Calculations on Ni2Cu3Ag3Al2 in Pm, #6 with EAM (force field) yield a unit-cell volume (10 atoms) of 145.1 Å³.

Calculations on Na4BaP2 in R-3m, #166 with r²SCAN+rVV10 yield a unit cell volume (hexagonal axes) of 524.6 Å³ and a number of atoms in the cell of 21.

With r²SCAN+rVV10, we obtain for ScMn3P3 in P2_1/m, #11 a cell volume V of 203.7 Å³, a number of atoms in the cell of 14 and a volume per atom of 14.55 Å³.

Calculations on CuNi4Al5 in P4/mmm, #123 with OFR2 yield a unit cell volume (Z = 1) of 118.9 Å³.

Calculations on InAl3Ga3P4Sb3 in Cm, #8 with DFT (r2SCAN) yield a unit cell volume (Z = 2) of 685.6 Å³ and a volume per atom of 24.49 Å³.

Calculations on zincblende ZnS with DFT (LDA) yield a unit cell volume (8 atoms) of 149.3 Å³ and a volume per atom of 18.66 Å³.

Calculations on Al5N2P2As in Imm2 with DFT (r2SCAN) yield a unit-cell volume (20 atoms) of 321.2 Å³.

Calculations on InPt2 in Fd-3m with DFT-PBE yield a unit cell volume of 445.0 Å³, a number of atoms in the cell of 24 and a volume per atom of 18.54 Å³.

Calculations on AlNi2Cu5 in C2/m with EAM (force field) yield a volume of the conventional unit cell (Z = 2) of 194.2 Å³.

Calculations on SnO2 in P-3m1, #164 with PET-OMat-S+D3(BJ) (machine-learned potential) yield a unit cell volume (3 atoms) of 41.25 Å³ and a volume per atom of 13.75 Å³.

Calculations on PbPt2O6 in P-31m with r²SCAN+rVV10 yield a conventional cell volume (Z = 1) of 113.0 Å³.

Calculations on AuSb3O6 in P2/m, #10 with DFT-PBEsol yield a cell volume V of 147.9 Å³ and a number of formula units Z of 1.

With r²SCAN+rVV10, we obtain for monoclinic ZnAs2 a volume of the conventional unit cell (Z = 8) of 550.3 Å³ and a volume per atom of 22.93 Å³.

With DFT (r2SCAN), we obtain for Hf2NbRu2Cu in P4mm, #99 a unit cell volume (Z = 1) of 98.05 Å³.

Calculations on Pt2Al3 in P-3m1, #164 with EAM (force field) yield a volume of the unit cell (5 atoms) of 82.01 Å³.

Calculations on cubic Laves phase YbAl2 with DFT (r2SCAN) yield a volume of the conventional unit cell of 479.3 Å³, a number of formula units Z of 8 and a volume per atom of 19.97 Å³.

With MACE-MPA-0 (machine-learned potential), we obtain for Y6ScInN8 in P2/m, #10 a volume of the unit cell of 226.6 Å³ and a number of atoms in the cell of 16.

With DFT (r2SCAN), we obtain for Mo6Ga2Ge7 in R-3 a cell volume V (hexagonal axes, 45 atoms) of 768.6 Å³.

With HSE06+D3, we obtain for SOF2 in Pmn2_1, #31 a unit cell volume of 138.2 Å³ and a number of formula units Z of 2.

With r²SCAN+U, we obtain for Bi2MnF11 in C2/c, #15 a cell volume of 821.0 Å³ and a number of atoms in the cell of 56.

With DFT (r2SCAN), we obtain for NdCo2In in Pmma, #51 a unit cell volume of 154.8 Å³ and a number of atoms in the cell of 8.

Calculations on Sc2VO5 in Pna2_1, #33 with r²SCAN+U yield a unit cell volume (Z = 4) of 352.3 Å³.

With PET-OMat-S (machine-learned potential), we obtain for V5Sn in Cmmm a unit-cell volume of 176.2 Å³, a number of formula units Z of 2 and a volume per atom of 14.68 Å³.

Calculations on AgNiIn in I4mm, #107 with DFT (LDA) yield a unit cell volume of 91.67 Å³ and a number of atoms in the cell of 6.

With DFT-PBEsol, we obtain for Cu2HgSiTe4 in Pmn2_1, #31 a unit-cell volume (16 atoms) of 437.6 Å³.

Calculations on Rb2PdCdHgCl8 in Cm, #8 with DFT-PBEsol yield a cell volume V (26 atoms) of 695.6 Å³.

Calculations on RbKCl2 in P4/mmm, #123 with MACE-MPA-0 (machine-learned potential) yield a unit-cell volume of 140.4 Å³, a number of atoms in the cell of 4 and a volume per atom of 35.10 Å³.

Calculations on TiFeCoAl in F-43m with DFT-PBEsol yield a cell volume (16 atoms) of 188.7 Å³ and a volume per atom of 11.79 Å³.

With PET-MAD-S 1.6+D3(BJ) (machine-learned potential), we obtain for Ti2Si in P6_3/mmc, #194 a unit cell volume of 88.25 Å³ and a number of formula units Z of 2.

With CHGNet 0.3.0 (machine-learned potential), we obtain for HgInGa4Se8 in P-42m, #111 a volume of the conventional unit cell of 382.3 Å³ and a number of atoms in the cell of 14.

With DFT (r2SCAN), we obtain for KEuSiS4 in P2_1, #4 a unit-cell volume of 361.3 Å³ and a number of formula units Z of 2.

With r²SCAN+D3(BJ), we obtain for ZrNb2ReS8 in P3m1, #156 a unit cell volume (12 atoms) of 236.7 Å³.